DFT results

At the r2SCAN level, Ba2Ag2Au15 [R-3m] shows an energy above hull of 6 meV/atom, a cohesive energy of 3.54 eV/atom, a states at Fermi level of 0.20 per eV per atom, an unenhanced Sommerfeld coefficient of 9.1 mJ/(mol K²), a density of 14.74 g/cm³ and a formation energy with spin-orbit coupling of -0.325 eV/atom. At the r2SCAN level, tetragonal Ca2 Ir3 Rh1 Sn4 [P-4m2] shows an energy above hull of 21 meV/atom, a cohesive energy of 4.95 eV/atom, a states at Fermi level of 0.46 per eV per atom, an unenhanced Sommerfeld coefficient of 10.7 mJ/(mol K²), a density of 9.56 g/cm³ and a formation energy with spin-orbit coupling of -0.535 eV/atom. According to r2SCAN, cubic Ag1 F6 Te1 [Fm-3m] has an energy above hull of 94 meV/atom, a cohesive energy of 3.17 eV/atom, a states at Fermi level of 0.18 per eV per atom, an unenhanced Sommerfeld coefficient of 3.36 mJ/(mol K²), a density of 3.65 g/cm³ and a formation energy with spin-orbit coupling of -1.855 eV/atom. According to r2SCAN, La3Fe2O10 [C2/m] has an energy above hull of 41 meV/atom, a cohesive energy of 5.77 eV/atom, a states at Fermi level of 0.23 per eV per atom, an unenhanced Sommerfeld coefficient of 8.2 mJ/(mol K²) and a density of 5.97 g/cm³.